Simulation summary

CaCoRuB2 (I-4m2) was studied in r2SCAN, where its bulk modulus equals 89 GPa. CuAl₂Se₄ (I-4) was studied in LDA, where its bulk modulus equals 48 GPa. MgIrPdGa (Pmmm) was studied in r2SCAN, where its bulk modulus equals 170 GPa. Within r²SCAN+rVV10, AsTe (Fm-3m) is found to have a bulk modulus of 71 GPa. ZrPd7Sb2 (I4/mmm) was studied in r2SCAN, where its bulk modulus equals 146 GPa. La₂Pt₄Si₃Sb (P-4m2) was studied in r2SCAN, where its bulk modulus equals 141 GPa. SnSbSe₃ (P2₁/m) was studied in r²SCAN+rVV10, where its bulk modulus equals 32 GPa. Nb₃Au (P4/mmm) was studied in PET-OMAD-S (machine-learned potential), where its bulk modulus equals 169 GPa. HfTi2Ru3 (P4/mmm) was studied in PBEsol, where its bulk modulus equals 225 GPa. Within r2SCAN, U₄Re₇Si₆ (Im-3m) is found to have a bulk modulus of 213 GPa. Sc₆PtS₂ (P-62m) was studied in PET-OMAD-S (machine-learned potential), where its bulk modulus equals 84 GPa. Within r2SCAN, LiAlGe (F-43m) is found to have a bulk modulus of 62 GPa. ordered PtTe₁.₅S₀.₅ (C2/m) was studied in r²SCAN+rVV10, where its bulk modulus equals 29 GPa. Within r²SCAN+rVV10, NaBi₄S₇ (P-3m1) is found to have a bulk modulus of 36 GPa. TiVW₆ (P4/mmm) was studied in r2SCAN, where its bulk modulus equals 276 GPa. Sr₂SF₂ (P-3m1) was studied in r2SCAN, where its bulk modulus equals 62 GPa. Sc8As3Se4 (C2/m) was studied in r2SCAN, where its bulk modulus equals 84 GPa. Within r2SCAN, CuZnCr4Se8 (F-43m) is found to have a bulk modulus of 79 GPa. Within r²SCAN+rVV10, Ba₄NiRhZn₂ (P-6m2) is found to have a bulk modulus of 21 GPa. SrRhPd₂B (P4/mmm) was studied in r2SCAN, where its bulk modulus equals 133 GPa. La₂CoPd₃As₄ (P-4m2) was studied in r2SCAN, where its bulk modulus equals 113 GPa. Within r2SCAN, RbBe₂F₅ (C2) is found to have a bulk modulus of 20 GPa. CuCoZrS4 (Imma) was studied in r2SCAN, where its bulk modulus equals 98 GPa. Within r2SCAN, BaNb₃O₆ (P6₃/mcm) is found to have a bulk modulus of 127 GPa. Co2FeSi (Fm-3m) was studied in BEEF-vdW, where its bulk modulus equals 197 GPa. Within SOGGA, Zn2SiO4 (P-3m1) is found to have a bulk modulus of 141 GPa. Within PBEsol, Au3GeSb (P-1) is found to have a bulk modulus of 89 GPa. Within r2SCAN, RuRh₃In₄ (P4/mmm) is found to have a bulk modulus of 174 GPa. Within PBEsol, Ir₃Zn (P-6m2) is found to have a bulk modulus of 301 GPa. HfTaNb₂N₄ (P4mm) was studied in PET-OMat-S (machine-learned potential), where its bulk modulus equals 288 GPa. Within MACE-MPA-0 (machine-learned potential), MgMnCu₂N (P4/mmm) (remark: not the ground state) is found to have a bulk modulus of 111 GPa. Within r²SCAN+rVV10, Sr₆Ca₂YO₉ (R-3) is found to have a bulk modulus of 108 GPa.